Simulation summary

r2SCAN meta-GGA predicts that tetragonal HoNi₂P₂ in I4/mmm, no. 139 has a conventional cell volume of 137.4 Å³, a number of atoms in the cell of 10 and a volume per atom of 13.74 Å³.
PET-OMat-S (machine-learned potential) gives trirutile Ta₂VO₆ (remark: not the ground state) a conventional cell volume (18 atoms) of 216.6 Å³.
HSEsol predicts that Heusler Pd₂HfGa has a conventional cell volume (Z = 4) of 253.4 Å³.
r2SCAN meta-GGA predicts that tetragonal DyPaO₄ in I4₁/amd, no. 141 has a conventional cell volume (Z = 4) of 307.7 Å³.
DFT (PBEsol) predicts that cubic MgNbCu₄ in F4̄3m, no. 216 has a conventional cell volume (Z = 4) of 323.4 Å³.
DFT (PBEsol) predicts that Ag6GaAlF12 in R-3m has a conventional cell volume (hexagonal axes) of 824.4 Å³, a number of atoms in the cell of 60 and a volume per atom of 13.74 Å³.
vdW-DF3-opt2 predicts that TiZrSe3Te in P3m1 has a conventional cell volume (6 atoms) of 145.5 Å³ and a volume per atom of 24.25 Å³.
r2SCAN meta-GGA gives monoclinic MgAl₃GeN₅ in P2₁, no. 4 a conventional cell volume (Z = 4) of 435.6 Å³.
DFT-LDA gives B1 AlP a conventional cell volume (Z = 4) of 124.9 Å³.
DFT-LDA predicts that Co2Cu in C2/m has a conventional cell volume of 123.6 Å³, a number of atoms in the cell of 12 and a volume per atom of 10.30 Å³.
MACE-MPA-0 (machine-learned potential) predicts that orthorhombic Hf₃ZrO₈ in Pmmm, no. 47 has a conventional cell volume (12 atoms) of 132.2 Å³ and a volume per atom of 11.02 Å³.
rev-vdW-DF2 predicts that rhombohedral ScGaN₂ in R3̄m, no. 166 has a conventional cell volume (hexagonal axes) of 126.7 Å³ and a number of formula units Z of 3.
HSEsol predicts that BaCdS2 in P3121 has a conventional cell volume (12 atoms) of 360.4 Å³ and a volume per atom of 30.03 Å³.
B3LYP gives dhcp La in P63/mmc a conventional cell volume of 162.6 Å³ and a number of atoms in the cell of 4.
OFR2 predicts that tetragonal WCrN in P4/nmm, no. 129 has a conventional cell volume (6 atoms) of 63.30 Å³.
Stillinger-Weber (force field) gives tetragonal CdHg₄Se₅ in I4̄m2, no. 119 a conventional cell volume of 561.1 Å³ and a number of formula units Z of 2.
r2SCAN meta-GGA predicts that rhombohedral LuMgRh₄Sn₂ in R3̄m, no. 166 has a conventional cell volume (hexagonal axes, 24 atoms) of 395.8 Å³.
DFT (PBEsol) gives tetragonal LaAg₂Si₂ in I4/mmm, no. 139 a conventional cell volume of 190.8 Å³, a number of atoms in the cell of 10 and a volume per atom of 19.08 Å³.
PBE+D4 predicts that wurtzite GaAs in P6₃mc, no. 186 has a conventional cell volume (Z = 2) of 90.84 Å³ and a volume per atom of 22.71 Å³.
r2SCAN meta-GGA predicts that hexagonal Be₃N₂ has a conventional cell volume of 67.80 Å³ and a number of atoms in the cell of 10.
DFT (PBE) predicts that CuBiO2 in R-3m has a conventional cell volume (hexagonal axes, Z = 3) of 163.3 Å³.
r2SCAN meta-GGA predicts that trigonal TiWSi in P3m1, no. 156 has a conventional cell volume (3 atoms) of 48.04 Å³ and a volume per atom of 16.01 Å³.
rev-vdW-DF2 gives rhombohedral Ge₂Bi₂Se₅ in R3m, no. 160 a conventional cell volume (hexagonal axes) of 747.9 Å³ and a number of formula units Z of 3.
r2SCAN meta-GGA predicts that hexagonal Cu₃Sn in P6₃/mmc, no. 194 has a conventional cell volume (Z = 2) of 112.8 Å³.